Computed values

According to r²SCAN+rVV10, lithium indium chloride (C2, no. 5) has a unit-cell volume of 410.0 Å³ and a number of atoms in the cell of 20.
According to PBE, MnRuCo₂Pb₂ (P3̄m1, no. 164) has a conventional cell volume of 95.61 Å³ and a number of formula units Z of 1.
At the r2SCAN level, Mg₃Ga₂Sn₂ (C2/m, no. 12) shows a unit cell volume (14 atoms) of 324.9 Å³ and a volume per atom of 23.21 Å³.
According to r²SCAN+D3, Ca(OH)₂·H₂O (Pm, no. 6) has a cell volume V of 67.92 Å³ and a number of formula units Z of 1.
At the optB86b-vdW level, D022 vanadium trialuminide shows a volume of the conventional unit cell (Z = 2) of 116.7 Å³ and a volume per atom of 14.59 Å³.
At the r2SCAN level, Ge₂Si (P3m1, no. 156) shows a unit cell volume (6 atoms) of 130.8 Å³.
At the PET-OMAD-S (machine-learned potential) level, thallium(III) phosphate (Cmcm, no. 63) shows a unit cell volume (Z = 4) of 317.9 Å³.
According to PBE, Mn₂V₄Si₅ (Ibam, no. 72) has a cell volume of 578.2 Å³, a number of atoms in the cell of 44 and a volume per atom of 13.14 Å³.
At the r2SCAN level, LiAgAl₂S₄ (Pc, no. 7) shows a cell volume V (Z = 2) of 329.0 Å³ and a volume per atom of 20.56 Å³.
At the SevenNet-0 (machine-learned potential) level, Hf₂SnGeO₈ (Immm, no. 71) shows a conventional cell volume of 286.1 Å³ and a number of atoms in the cell of 24.
At the Stillinger-Weber (force field) level, CdHgSeTe (R3m, no. 160) shows a cell volume (hexagonal axes, 12 atoms) of 370.7 Å³.
According to PET-OMAD-S (machine-learned potential), TaNb₂P₃ (Cc, no. 9) has a volume of the unit cell (24 atoms) of 372.7 Å³.
According to PBEsol, MgZrRuRh (P4/nmm) has a volume of the conventional unit cell (Z = 2) of 127.0 Å³.
At the PBEsol level, CsCd13 (Fm-3c) shows a volume of the conventional unit cell (Z = 8) of 2619 Å³.
At the r2SCAN level, MgCdSeTe (Pmm2, no. 25) shows a unit-cell volume (4 atoms) of 123.1 Å³.
At the r2SCAN level, Ca2BiVO6 (Cmc21) shows a unit cell volume (Z = 4) of 587.6 Å³.
According to PBE, CDP (P2₁/m, no. 11) has a unit cell volume (16 atoms) of 247.6 Å³ and a volume per atom of 15.47 Å³.
According to PET-OMat-S (machine-learned potential), Co3PtCu4 (P2/m) has a unit-cell volume of 96.55 Å³ and a number of formula units Z of 1.
At the LDA level, BaZrAg₂Sb₄ (P4mm, no. 99) shows a unit cell volume of 197.9 Å³ and a number of formula units Z of 1.
At the PBEsol level, Ca₃Ag₃PBi₂ (P6̄, no. 174) shows a conventional cell volume of 208.9 Å³ and a number of atoms in the cell of 9.
At the PET-OMat-S (machine-learned potential) level, scheelite-type silver perrhenate shows a unit-cell volume of 358.4 Å³ and a number of atoms in the cell of 24.
According to r²SCAN+rVV10, Ni2ZnAs2 (Pnnm) has a volume of the unit cell of 288.8 Å³ and a number of atoms in the cell of 20.
According to r²SCAN+rVV10, Ga3AsS3 (Cm) has a unit-cell volume (Z = 2) of 309.8 Å³.
According to r²SCAN+D4, CaCdAl8O14 (C2) has a unit cell volume (Z = 2) of 585.1 Å³.